## monoclinic AuAsTe₄ (space group C2/m)
r2SCAN+SOC results
conventional cell volume: 324.8 Å³
number of formula units Z: 2